Calculated properties

When NiPt (disordered, Fm-3m) is measured, the saturation moment per atom is 0.25 μB (disordered, vibrating sample magnetometer). orthorhombic NiPt [Pmmm] was studied in DFT-r2SCAN, where its total magnetic moment per atom equals 0.0 μB per atom. Within DFT-r2SCAN, Ti2Pt2AlSb [I-42d] is found to have a powder SHG coefficient of 62.5 pm/V, a largest nonlinear optical coefficient d with fundamental and second harmonic polarised in the same direction of 85.4 pm/V and a Miller's delta of 0.012 pm/V. B2 nickel monoaluminide (applied [001]–[110] shear of +4.5%) was studied in EAM (force field), where its lowest optical-branch frequency at the BZ center (negative for an imaginary mode) equals 297.9 cm⁻¹. Ni4PtCu4 [I4/mmm] was studied in DFT-r2SCAN, where its slope of ln(magnetic moment) vs. ln(volume) equals 4.92 and its B equals 189 GPa. Within r2SCAN+rVV10, the I-42d CuInTe2 (001)/F-43m InAs (100) heterojunction, lattice match 2 (remark: not checked against measurements) is found to have a VBM of the film relative to the substrate of 0.77 eV and a CBM of the film relative to the substrate of 1.03 eV. Within DFT-r2SCAN, tetragonal Ca3YPt4(314) surface [I4/mmm] is found to have an E_surf of 1.0 J m⁻². monoclinic Fe3PdAl4 [P2/m] was studied in DFT-r2SCAN, where its volume per atom equals 13 Å³ per atom. rhombohedral Ce4Si3S12 [R3c] was studied in r2SCAN shifted to the HSE06 gap, where its direct optical absorption onset E_onset at 1 μm⁻¹ equals 3.05 eV, its calculated energy difference ΔE (absorption onset minus band gap) equals 0.04 eV, its direct optical absorption onset E_onset at 10 μm⁻¹ equals 4.95 eV, its direct contribution to the absorption coefficient at 589 nm equals 0.00 per μm and its ideal PCE at 0.5 μm absorber thickness (direct transitions only) equals 3.1 %. Within DFT-r2SCAN, orthorhombic LaMg6Cu6 [Immm] is found to have an unscreened Drude plasma frequency ħω_p of 4.23 eV, a lowest of the three principal unscreened plasma energies of 4.01 eV, a lowest-energy plasmon of 11.42 eV, a localized surface plasmon resonance quality factor −ε1/ε2 at 633 nm of 1.2, an αs (opaque sample) of 25 % and a T_vis of a 10 nm film of 34 %. Holes in the valence band of tetragonal thorium oxysulfide [P4/nmm] was studied in r2SCAN + spin-orbit coupling, where its thermoelectric power (TEP) at 600 K with doping of 1e+18 per cubic centimetre equals 595 μV/K, its thermoelectric power (TEP) at 600 K with doping of 1e+19 per cubic centimetre equals 398 μV/K, its thermoelectric power (TEP) at 600 K with doping of 1e+20 per cubic centimetre equals 209 μV/K and its thermoelectric power (TEP) at 600 K with doping of 1e+21 per cubic centimetre equals 74 μV/K. orthorhombic K2PuCl5 [Pnma] was studied in r2SCAN+rVV10, where its shear modulus of elasticity equals 13.5 GPa, its Young modulus equals 34.2 GPa, its Poisson's coefficient ν equals 0.26, its density equals 3.87 g/cm³, its B equals 23.2 GPa and its Ranganathan–Ostoja-Starzewski anisotropy index equals 0.37. tetragonal Zr2ZnIn [P4/mmm] was studied in DFT-r2SCAN, where its unscreened Drude plasma frequency ħω_p equals 3.67 eV, its lowest of the three principal unscreened plasma energies equals 2.63 eV, its lowest-energy plasmon equals 14.49 eV, its αs (opaque sample) equals 45 %, its T_vis of a 10 nm film equals 28 % and its spectral width of the hyperbolic regime equals 0.00 eV.